PET-MAD-S 1.6 (machine-learned potential) gives Ir5Pt (space group Cmmm) (+2% biaxial strain in the (001) plane, other dimensions held) a softest optical mode frequency at q = 0 (negative if unstable) of 77.28 cm-1.